Computed values

r²SCAN+rVV10 predicts that monoclinic KPb2YI8 [P2/m] has an enthalpy of formation of -1.14 eV per atom.
r2SCAN gives beta-NaLiSO4 an enthalpy of formation of -2.01 eV per atom.
PBEsol predicts that orthorhombic Mo2CuB2 [Immm] has an enthalpy of formation of -0.33 eV per atom.
r²SCAN+rVV10 with HSE06 band edges gives bixbyite Dy2O3 (110) deposited on SiC (110) [F-43m] (remark: 4f levels left out) a VBM of Dy2O3 relative to SiC of -1.92 eV and a CBM of Dy2O3 relative to SiC of 1.35 eV.
r²SCAN+rVV10 predicts that GeI2/PtO2 bilayer has an interlayer binding energy of 13.9 meV/Å², an interfacial distance of 3.12 angstrom and an interface dipole (ID) of -0.232 eV.
r2SCAN gives monoclinic CuNi3Se8 [C2/m] an ε2^inter(3 eV) of 9.1 and an ε2^inter(5 eV) of 3.7.
r2SCAN predicts that orthorhombic Eu3Pd4P4 [Pmmm] has a ⟨V_Bader⟩(Eu) of 18.4 Å³, a ⟨V_Bader⟩(Pd) of 19.2 Å³ and a ⟨V_Bader⟩(P) of 19.2 Å³.
HSE06 gives monoclinic HfZrGe2 [P21/m] (4 + 4 superlattice) a N(E) within ~0.4 eV of EF of 0.220 states/eV per atom.
r2SCAN predicts that rhombohedral CaCdHf2O6 [R-3] (partner: Ru(0001)) has a r2SCAN work of adhesion to Ru(0001) of 0.76 J/m2 and a specific interfacial energy in contact with ruthenium (0001) using the r2SCAN functional of 2.83 J/m2.
r²SCAN with HSE06 band edges gives lanthanum-site zirconium in monoclinic LaSbO4 [P21/c] (in the growth that favours it most) (remark: further charges may be stable) an E_form at the VBM (q = +1) of -1.72 eV and an E_form at the VBM (q = -1) of 5.83 eV.
r²SCAN+rVV10 gives monoclinic SbPF6 [Pm] an E_hull of 54 meV per atom, an E_coh of 3.94 eV per atom, a density of 3.42 g/cm^3 and an energy of formation including the spin-orbit interaction of -2.478 eV per atom.
HSE06 gives monoclinic Ag4SiGeS2Te4 [Cm] (2 + 2 superlattice) an enthalpy of formation of -0.20 eV per atom.
r2SCAN predicts that orthorhombic Y2Zn5Ga [Cmcm] has a gallium electric field gradient (Vzz) of -0.35 ×10²¹ V/m², a η of the EFG at Ga of 0.59, a Ga NQCC (absolute value) of 1.44 MHz and a highest pure quadrupole resonance frequency of gallium of 0.759 MHz.
r2SCAN predicts that rhombohedral Li3Sc3ZrSe8 [R-3m] has a vibrational Helmholtz free energy at 50 K of 30 meV per atom, a vibrational Helmholtz free energy at 100 K of 26 meV per atom, a vibrational Helmholtz free energy at 200 K of 7 meV per atom, a vibrational Helmholtz free energy at 298 K of -23 meV per atom, a vibrational Helmholtz free energy at 600 K of -159 meV per atom and a vibrational Helmholtz free energy at 1000 K of -397 meV per atom.
r2SCAN predicts that orthorhombic Ca2IrPdZn [Imm2] has an enthalpy of formation of -0.59 eV per atom.
r2SCAN gives Sr3ZnAl3 [C2/m] an ε′(633 nm) of -1.9 and an imaginary part of the dielectric function at 633 nm of 16.
HSE06 gives an yttrium vacancy in C-type Y2O3 a metastable (0/-) charge transition level above the VBM of 2.05 eV, a metastable (0/-) charge transition level below the CBM of 3.61 eV, a metastable (-/2-) charge transition level above the VBM of 1.75 eV, a metastable (-/2-) charge transition level below the CBM of 3.91 eV, a metastable (2-/3-) charge transition level above the VBM of 1.57 eV and a metastable (2-/3-) charge transition level below the CBM of 4.08 eV.
HSE06 predicts that interstitial H in Ag2Ga2Te3Se [C2] has a (+/-) charge transition level above the VBM of 0.82 eV and a (+/-) charge transition level below the CBM of 0.44 eV.
r2SCAN gives monoclinic CaCuGe2O6 [C2/c] an E_hull of 71 meV per atom, an E_coh of 4.99 eV per atom and a density of 4.35 g/cm^3.
optB88-vdW gives a (110) film of NbRh2Al (about 8 Å thick, with Cd for the outermost Al) a vacuum work function of 4.75 eV.
PET-OMAD-S (machine-learned potential) predicts that monoclinic SrPb2 [P21/m] has an enthalpy of formation of -0.39 eV per atom.
r2SCAN gives tetragonal Ti5NbAl4 [P4/mmm] a Drude plasma energy ħΩ_p of 2.99 eV, an rms Fermi velocity ⟨v_F²⟩^(1/2) of 3.09 ×10⁵ m/s, an interconnect figure of merit ρλ of 18.7 ×10⁻¹⁶ Ω m², a smallest intraband plasma frequency of 0.99 eV, a largest intraband plasma frequency of 3.60 eV and a ρλ product along the best axis of 13.1 ×10⁻¹⁶ Ω m².
r2SCAN predicts that cubic Ni7Cu [Fm-3m] has an unscreened free-electron (Drude) plasma energy of 6.71 eV, an energy of the lowest plasmon mode of 5.00 eV, a plasmonic quality factor −ε1/ε2 at 633 nm of 0.62, a solar absorptance at zero transmittance of 27 %, a fraction of daylight transmitted by a 10-nm-thick film of 21 % and an average imaginary part of the interband relative permittivity (800–2500 nm) of 32.
r2SCAN predicts that Li7SbO6 [R3] (at 300 K) has a frequency ω at which the normalized cumulative κL of 100 nm grains reaches 50% of 89 cm⁻¹ and a frequency ω at which the normalized cumulative κL of 100 nm grains reaches 90% of 178 cm⁻¹.
r²SCAN+rVV10 predicts that tetragonal BaAg2Br4 [I-42d] has an in-plane (ab) hole effective mass of 3.6 m₀ and an effective mass of holes in the c direction of 1.5 m₀.
r²SCAN+U gives Sr2MnSn2O8 [C2/m] (at 600 K) a grain-interior phonon thermal conductivity parallel to a at 100 nm grain size of 2.5 W/m·K, a b-axis lattice thermal conductivity of a single 100 nm grain of 3.9 W/m·K and a κL ∥ c (within one 100 nm grain) of 3.3 W/m·K.
r2SCAN predicts that orthorhombic CaCo2GeN [Cmcm] has a nitrogen electric field gradient (Vzz) of 2.34 ×10²¹ V/m², a η of the EFG at N of 0.84, a N NQCC (absolute value) of 1.15 MHz and a highest pure quadrupole resonance frequency of nitrogen of 1.11 MHz.
r²SCAN+U gives BiZn2FeO5 [P63/mmc] a magnetic moment of 0.00 μB/atom.
r2SCAN gives orthorhombic Ag5VS4Br2 [Amm2] a vanadium electric field gradient (Vzz) of -0.45 ×10²¹ V/m², a η of the EFG at V of 0.89, a V NQCC (absolute value) of 0.568 MHz, a highest pure quadrupole resonance frequency of vanadium of 0.111 MHz, a bromine electric field gradient (Vzz) of -13.5 ×10²¹ V/m² and a η of the EFG at Br of 0.59.
r²SCAN+rVV10 gives Ba4PuCl10 [I4/m] a Pu–Cl nearest-neighbor distance of 3.02 angstrom and a Ba–Cl nearest-neighbor distance of 3.13 angstrom.
HSE06 + spin-orbit coupling predicts that negative charge carriers (e⁻) in γ-BaAlF5 [P21] has a S at carrier concentration 1e+18 cm⁻³ and T = 300 K of -404 uV/K, a S at carrier concentration 1e+19 cm⁻³ and T = 300 K of -214 uV/K and a S at carrier concentration 1e+20 cm⁻³ and T = 300 K of -68 uV/K.
r2SCAN gives SrPbHg2F8 [I-4m2] a strontium electric field gradient (Vzz) of 1.05 ×10²¹ V/m², a η of the EFG at Sr of 0.00, a Sr NQCC (absolute value) of 7.73 MHz, a highest pure quadrupole resonance frequency of strontium of 1.29 MHz and a η of the EFG at Pb of 0.00.